DFT results

GGA-PBEsol gives Mg4ZnCdO6 in Pm a unit-cell volume (12 atoms) of 120.7 Å³. OFR2 gives CoPtNi in Imm2 a cell volume (Z = 2) of 72.94 Å³. r²SCAN gives NaAgFe2S4 in P2_1 a conventional cell volume of 370.6 Å³, a number of atoms in the cell of 16 and a volume per atom of 23.16 Å³. GGA-PBE gives TaO in Pm-3m a unit-cell volume of 75.84 Å³ and a number of atoms in the cell of 6.